Simulation summary

When PbNbP2O8 (space group C2/m) is calculated with optB86b-vdW (remark: doubtful: it includes the strain energy of another functional's geometry), the formation enthalpy is -2.3 eV atom⁻¹.
When Sc2NiRh3 (space group R-3m) is calculated with DFT-r2SCAN, the bulk modulus is 181 GPa.
When Sn2Pt3Rh3 (space group Pmmm) is calculated with DFT-r2SCAN, the single-crystal elastic constant C11 is 333 GPa, the single-crystal elastic constant C12 is 165 GPa, the single-crystal elastic constant C13 is 175 GPa, the single-crystal elastic constant C22 is 334 GPa, the single-crystal elastic constant C23 is 171 GPa and the single-crystal elastic constant C33 is 326 GPa.
We ran DFT-r2SCAN on V2Hg3O6 (10-1) (space group P-1) and found that its γ_surf is 0.4 J/m².